Task: estimate the DFT-r2SCAN result for NbPdPt intermetallic (Pmmm, no. 47).
Answer: color coordinate L* 78, redness (a*) 1, b* 0.00 and CIELAB chroma C* 1